Simulation summary

According to r2SCAN+D4, rock salt BaO (Fm-3m) (ε_biax = -2.4% in the (001) plane) has a theoretical bandgap of 2.10 eV. When unstrained BaO (rocksalt, Fm-3m) is measured, the band gap is 4.0 eV. According to hybrid DFT (HSE06), Ag1 Ce1 Cl6 Li1 (P-31c) has a theoretical bandgap of 2.20 eV. According to HSEsol, As2 Cs3 K2 Rb1 (P3m1) (with the lattice vectors of Cs3RbK2Sb2) has a theoretical bandgap of 0.29 eV. At the GW (G0W0@r2SCAN) level, K2TaNbO6 (Cm) shows a theoretical bandgap of 3.57 eV. Measurements on KTa0.5Nb0.5O3 (alloy) find a band gap of 3.6 eV. At the hybrid DFT (HSE06) level, Ca8 Co1 O28 Si8 Zn3 (P-4) shows a theoretical bandgap of 4.45 eV. According to GAM, Ti2V2SiGe (I4mm) has a theoretical bandgap of 0.00 eV. According to DFT (r2SCAN), Li1 Mg2 Y3 (P4/mmm) has a theoretical bandgap of 0.00 eV. According to hybrid DFT (HSE06), RbNiScF6 (Imma) has a theoretical bandgap of 6.11 eV. According to hybrid DFT (HSE06), AgSn2 (Fm-3m) (-1.6% biaxial strain in the (111) plane) has a theoretical bandgap of 0.00 eV. According to DFT (PBEsol), Ge1 Mg2 O4 Zn1 (Pmm2) has a theoretical bandgap of 1.06 eV. According to DFT (r2SCAN), Ca1 Cu7 O12 (Im-3) has a theoretical bandgap of 0.00 eV. At the hybrid DFT (HSE06) level, Cs3Bi(AsO4)2 (P-3m1) shows a theoretical bandgap of 4.06 eV. According to DFT (PBEsol), cubic antiperovskite Mn3AgN (remark: not the ground state) has a theoretical bandgap of 0.00 eV. At the hybrid DFT (HSE06) level, Ca2 Fe2 O7 (Imma) shows a theoretical bandgap of 0.21 eV. According to hybrid DFT (HSE06), Li1 Na1 Te2 Zn1 (I-4m2) has a theoretical bandgap of 2.06 eV. According to hybrid DFT (HSE06), Cr1 Ge1 Mn1 V1 (F-43m) has a theoretical bandgap of 0.00 eV.